With MACE-MPA-0 (machine-learned potential), we obtain for NaLiCdO$_{2}$ [C2/m] ((001) in-plane biaxial strain of +1.5%) a lowest optical phonon at the zone centre (negative if imaginary) of 54.88 cm⁻¹.
With r2SCAN meta-GGA, we obtain for Tl$_{2}$TeCl$_{2}$Br$_{4}$ [I4/m] a lowest optical phonon at the zone centre (negative if imaginary) of -26.97 cm⁻¹.